* Au6BiSn2 in C2/c, 119Sn Mössbauer resonance: r2SCAN Sn isomer shift δ (vs. CaSnO3 or SnO2) 2.18 mm/s, Sn quadrupole splitting -0.49 mm/s, Vzz at the Sn nucleus 5.92 ×10²¹ V/m², tin electric field gradient (EFG) asymmetry parameter 0.18
* Ba2GeTe2S2 in P21/m, at 300 K: r2SCAN+rVV10 median free path ℓ of the phonons that carry heat 22 nm, median vg (heat carriers) 1.6 km/s, median heat-carrier lifetime 11 ps
* InMgPdZr in F-43m: SOGGA mean atomic volume 19 A^3/atom
* RbCaHgCl5 in C2/c: r2SCAN+rVV10 E_form -1.9 eV atom⁻¹
* GaNbO4 in C2/m, point defect N(O), 4i, frac. coords. 0.36 0 0.3, growth conditions minimizing the defect's E_form: r2SCAN with HSE06 band edges defect formation energy of the +1 charge state for EF at the valence band edge 1.45 eV, defect formation energy of the 0 charge state for EF at the valence band edge 2.71 eV, defect formation energy of the -1 charge state for EF at the valence band edge 4.92 eV
* Co4Fe5Ge in C2/m: r2SCAN + SOC spin-only saturation magnetization μ₀M_s 2.08 T
* LiAcPt2Sn2 in P-3m1: r2SCAN Ac 6d contribution to N(EF) in states per eV per Ac atom 0.75, Ac 5f contribution to N(EF) in states per eV per Ac atom 0.10, Pt 5d contribution to N(EF) in states per eV per Pt atom 0.28, Sn 5s contribution to N(EF) in states per eV per Sn atom 0.031, Sn 5p contribution to N(EF) in states per eV per Sn atom 0.67
* GePt2Y in Pnma: r2SCAN mean atomic volume 18 A^3/atom